First-principles data

r²SCAN gives rhombohedral Sc₃Zr₂N₄ (R3̄m) a surface energy γ of the lowest-energy face in its most stable termination at the nitrogen-rich limit of 1.51 J/m² and a WF of the most easily formed facet in its most stable termination at the nitrogen-rich chemical potential limit of 4.44 eV.